compound  symmetry  theory  result
Zn₂SiSe₄  I4̄, #82  r²SCAN+rVV10, with polar phonons by Feynman's polaron  mass of the electrons' large polaron 0.203 mₑ
NaHg2ScO4  P2/m  DFT (r2SCAN)  mass of the electrons' large polaron 0.706 mₑ; Fröhlich coupling α of the electrons 1.60; binding of the electrons' large polaron 95.7 meV; Fröhlich coupling α of the holes 2.66; binding of the holes' large polaron 162.5 meV
ZnPtO3  R-3  r²SCAN, with polar phonons by Feynman's polaron  mass of the electrons' large polaron 1.569 mₑ; mass of the holes' large polaron 2.224 mₑ
MgGaF3  R3m  r²SCAN, with polar phonons by Feynman's polaron  mass of the electrons' large polaron 1.305 mₑ
CsH  Pm-3m  r²SCAN+rVV10, with polar phonons by Feynman's polaron  mass of the electrons' large polaron 0.779 mₑ; mass of the holes' large polaron 0.733 mₑ
BaZr₂SnO₆  R3m, #160  r²SCAN+rVV10, with polar phonons by Feynman's polaron  mass of the electrons' large polaron 1.914 mₑ
GeF4  I-43m  r²SCAN, with polar phonons by Feynman's polaron  mass of the electrons' large polaron 1.387 mₑ
pyrite-type zinc diselenide  -  r²SCAN, with polar phonons by Feynman's polaron  mass of the electrons' large polaron 0.506 mₑ; mass of the holes' large polaron 0.533 mₑ